DFT results

Crystal & Space group & Method & Conventional cell volume (Z = 3) [Å³] \\
\hline
HfMoP & P-62m & DFT (r2SCAN) & 140.5 \\